DFT results

compound; symmetry; theory; remark; magnetic moment [μB per formula unit]
Cu3CdAs4; I-42m; r²SCAN+rVV10; -; 0.00
LuCu2O4; I41/a; r²SCAN; -; 0.00
Rb5Ba3WSb3O16; P1; r²SCAN; -; 0.00
Rb2CdNiF6; Fm-3m; r²SCAN; not the ground state; 2.0